DFT results

When RhPtAs in Pnma, #62 is calculated with DFT-r2SCAN, the unit cell volume is 186.8 Å³ and the number of formula units Z is 4.

When CuNiCoSnS4 in I-4, #82 is calculated with r²SCAN+rVV10, the unit-cell volume (Z = 2) is 301.8 Å³.

We ran DFT-HSE06 on YZnAsO in P4/nmm and found that its unit-cell volume is 138.3 Å³ and its number of atoms in the cell is 8.

We ran DFT-PBE on Ga2PSb in P3m1, #156 and found that its cell volume is 101.0 Å³ and its number of formula units Z is 1.

We ran DFT-PBE on LaRhGa in Pnma and found that its conventional cell volume is 252.5 Å³ and its number of formula units Z is 4.

We ran SevenNet-l3i5 (machine-learned potential) on NaFeBr4 in P4/mmm, #123 and found that its cell volume V is 196.4 Å³ and its number of formula units Z is 1.

We ran DFT-r2SCAN on La2Ag3Al in Cm, #8 and found that its unit cell volume is 290.9 Å³ and its number of atoms in the cell is 12.

When Ag2Sn in Cmcm, #63 is calculated with DFT-PBEsol (remark: doubtful: it relaxed to a cell whose proportions differ from the given one's by over 8%), the unit cell volume is 229.3 Å³, the number of atoms in the cell is 12 and the volume per atom is 19.11 Å³.

When ZrRhCu in Cmcm is calculated with DFT-PBEsol, the unit cell volume is 189.1 Å³, the number of atoms in the cell is 12 and the volume per atom is 15.76 Å³.

When MgV2O2F8 in C2/m, #12 is calculated with r²SCAN+rVV10, the cell volume V (Z = 2) is 358.5 Å³ and the volume per atom is 13.79 Å³.

When LiZr5Sb3 in P63/mcm is calculated with DFT-r2SCAN, the volume of the conventional unit cell (18 atoms) is 377.8 Å³ and the volume per atom is 20.99 Å³.

When Cr(O2)F4 in P-1, #2 is calculated with r²SCAN+rVV10, the unit cell volume is 91.07 Å³ and the number of formula units Z is 1.

When MnCu4Al in Cmmm, #65 is calculated with DFT-r2SCAN, the unit-cell volume is 148.4 Å³ and the number of atoms in the cell is 12.

When VGe2 in I4/mmm is calculated with DFT-r2SCAN, the unit-cell volume (6 atoms) is 86.88 Å³ and the volume per atom is 14.48 Å³.

When BiFeO3 in R3m, #160 is calculated with DFT-PBE, the conventional cell volume (hexagonal axes) is 199.7 Å³ and the number of atoms in the cell is 15.

We ran r²SCAN+rVV10 on FeRh2Ga in P4/mmm and found that its volume of the conventional unit cell is 53.40 Å³ and its number of formula units Z is 1.

When YInGaP3 in C2/m is calculated with DFT-PBEsol, the unit cell volume (24 atoms) is 478.1 Å³ and the volume per atom is 19.92 Å³.

We ran DFT-PBE on CsHgAs in Cmcm, #63 and found that its cell volume V (Z = 4) is 503.2 Å³.

When Cs2LiSbI6 in Fm-3m is calculated with DFT (LDA), the unit-cell volume is 1521 Å³ and the number of formula units Z is 4.

When Ta2AlC MAX phase in P63/mmc is calculated with DFT-r2SCAN, the volume of the unit cell (Z = 2) is 114.1 Å³.

We ran vdW-DF-C09 on TaSbO5 in Pm and found that its cell volume (7 atoms) is 98.57 Å³.

When BaSm2O4 in Pnma is calculated with DFT-r2SCAN, the volume of the unit cell is 463.7 Å³ and the number of atoms in the cell is 28.

We ran DFT-r2SCAN on CdIn5Ga4 in P4/mmm and found that its cell volume is 225.1 Å³ and its number of atoms in the cell is 10.

We ran r²SCAN+rVV10 on ScWAs3 in P-1, #2 and found that its unit cell volume is 1477 Å³ and its number of formula units Z is 16.